Computed values

When TiNbO4 (P21) is calculated with r2SCAN, the mass density is 5.50 g/cm3, the E_hull (compound itself excluded from the hull) is 30 meV per atom, the atomization energy per atom is 6.76 eV/atom and the density of states at the Fermi level is 0.24 per eV per atom.
We ran PET-OMat-S (machine-learned potential) on cubic PbCo₂Fe (Fm-3m, cubic) (remark: without LO-TO splitting) and found that its highest optical phonon frequency at Γ is 190 cm-1.
When SrCaGe2O6 (C2/c) is calculated with HSE06, the calculated VBM–CBM gap is 4.7 eV.
We ran HSE06 on monoclinic V₁₈Li₂O₃₉ (C2/m, monoclinic) and found that its calculated energy gap for one spin direction is 3.74 eV.
We ran r2SCAN on cubic Fe₂Mo₃N (P4₁32, cubic) and found that its volume per atom is 13 Å3/atom.
When Sr2ZrBiO6 (P21/c) is calculated with optPBE-vdW (remark: doubtful: it includes the strain energy of another functional's geometry), the enthalpy of formation is -2.8 eV/atom.
When trigonal Al₆Fe₁₀B(10-11) (P-31m, trigonal) is calculated with r2SCAN, the surface energy per unit area is 2.0 J/m^2.
When orthorhombic Al₃Mn₂V₃ (Immm, orthorhombic) is calculated with r2SCAN, the average interband ε₂ between 800 and 2500 nm is 27.